Calculated properties

HSE06 predicts that CuGaCl$_4$ (#82) has a cell volume V (12 atoms) of 340.3 Å³.
r2SCAN predicts that Sc$_5$Sb$_3$S (#193) has a cell volume V (18 atoms) of 385.0 Å³.